First-principles data

1. trigonal palladium ditelluride in P-3m1: DFT-PBEsol volume of the conventional unit cell 71.69 Å³, number of formula units Z 1, volume per atom 23.90 Å³